Formula; Space group; Case; Theory; Remark; Result; measured
InW3; Fm-3m; -; GGA-PBEsol; -; E_form 0.57 eV atom⁻¹; -
SnAgLiNa; F-43m, No. 216; -; r²SCAN; -; average volume per atom 20.0 Å^3/atom; -
Zr3NaP4; R-3m, No. 166; -; r²SCAN; -; "ρ_calc 4.36 g cm⁻³; ΔE vs. competing phases 45 meV per atom; cohesive energy Ec 5.21 eV atom⁻¹; total DOS at the Fermi energy 0.26 per eV per atom"; -
WVNaO6; P1, No. 1; -; r²SCAN; -; net spin moment 0.00 μ_B/atom; -
Be2Pd; I4/mmm, No. 139; -; r²SCAN; -; E_form -0.34 eV atom⁻¹; -
Mg(HSO4)2·H2O; P2/c; -; r²SCAN+D3; -; E_form -1.55 eV atom⁻¹; -
Li2Ba2BeSi5O14; P21; -; r²SCAN; -; net spin moment 0.00 μ_B/atom; -
Sc2Ge; P63/mmc, No. 194; -; r²SCAN; -; "density of electronic states g(E) within roughly 0.2 eV on either side of the Fermi level 1.257 states/eV per atom; G_Hill 34.74 GPa; polycrystalline Young's modulus (Hill) 91.83 GPa; elastic stiffness c11 130.9 GPa; elastic stiffness c12 99.29 GPa; elastic stiffness c13 40.69 GPa"; -
C; Fd-3m; +1.6% uniaxial strain along [001]; PBE+D4; -; calculated energy band gap 4.27 eV; unstrained C (diamond, Fd-3m): band gap 5.47 eV (300 K)
PtRbH; P4/mmm, No. 123; -; r²SCAN+rVV10; -; E_form -0.09 eV atom⁻¹; -
KFeSeS; C2/m; -; HSE06; -; calculated minimum vertical gap between the valence and conduction bands 2.33 eV; -
fluorite-type SrCl2; Fm-3m, No. 225; -; GGA-PBEsol; -; conduction-band effective mass 0.38 mₑ; -
MoCrReB6; P3m1; no spin; r²SCAN; -; K0 320 GPa; -
NiSrGe; Pnma, No. 62; -; GGA-PBE; -; "ρ_calc 5.28 g cm⁻³; ΔE vs. competing phases -31 meV per atom; cohesive energy Ec 3.88 eV atom⁻¹; total DOS at the Fermi energy 0.58 per eV per atom"; -
Nd2Ge2O7; C2/m; -; r²SCAN; 4f moments left out; net spin moment 0.00 μ_B/atom; -
Hf3As2S4; P-3m1, No. 164; -; r²SCAN+rVV10; -; average volume per atom 22.7 Å^3/atom; -
SiS2; P21/c, No. 14; -; PBE+D3(BJ); -; "unit cell dimension a 6.162 Å; b-axis lattice constant 7.711 Å; unit cell dimension c 5.825 Å; ρ_calc 2.281 g cm⁻³; average distance from each atom to its closest neighbor 2.138 Å; angle between the a and c axes of the conventional cell 104.0 degrees"; SiS2 (orthorhombic, Ibam): density 2.02 g/cm³
Li4NH; P3m1, No. 156; -; r²SCAN; -; E_form -0.38 eV atom⁻¹; -
BiTi3; Pm-3n, No. 223; -; r²SCAN; -; net spin moment 0.66 μ_B/atom; -
SnAg2Au; P-3m1, No. 164; -; GGA-PBEsol; -; K0 100 GPa; -
ZnAg2Zr; Fm-3m, No. 225; -; PET-OMAD-S (machine-learned potential); without LO-TO splitting; top zone-centre optical mode 185 1/cm; -
AlLa3; Pm-3m, No. 221; -; GGA-PBEsol; -; intrinsic resistivity at 300 K 89.9 μΩ·cm; -
TiLu2O5; C2/m, No. 12; gap: HSE06, wavelength: 589, thickness: 500; an independent-particle absorption spectrum (r²SCAN, shifted to HSE06's gap); -; "calculated blueshift of the optical absorption onset from the electronic band gap 0.30 eV; n at 589 nm 2.11; birefringence at 589 nm 0.042"; -
KAt; Pm-3m, No. 221; -; r²SCAN+rVV10; -; net spin moment 0.00 μ_B/atom; -
Zr2SrBaO6; Fm-3m, No. 225; -; r²SCAN+rVV10; -; average volume per atom 14.5 Å^3/atom; -
NiMgO2; Fd-3m, No. 227; -; r²SCAN+U; -; average volume per atom 9.2 Å^3/atom; -
K2CoO3; Cmme; -; r²SCAN+U; -; "ρ_calc 2.82 g cm⁻³; ΔE vs. competing phases 35 meV per atom"; -
ScNaP2S6; Fdd2, No. 43; -; r²SCAN; -; calculated energy band gap 2.99 eV; -
HfMoSi; F-43m; wavelength: 633, thickness: 10; GGA-PBE; -; "smallest principal plasma frequency ħω_p 2.70 eV; R at 633 nm 76 %; quasi-static Q_LSPR (−ε1/ε2) at 633 nm 1.12; L* colour parameter 87; a* (redness/greenness) -4; b* value 24"; -
In5AgNa; P4/mmm, No. 123; -; GGA-PBEsol; -; E_form -0.06 eV atom⁻¹; -
Sc2Se3; Immm; -; r²SCAN; without LO-TO splitting; top zone-centre optical mode 279 1/cm; -
B2 AuZn; Pm-3m; -; WC; doubtful; average electron speed at the Fermi level 15.46 10⁵ m/s; -